We ran DFT-HSE06 on zinc on the silicon site in Zn2SiO4-III and found that its (-2/-1) thermodynamic transition level above the valence band edge is 2.73 eV and its (-2/-1) thermodynamic transition level below the conduction band edge is 1.98 eV.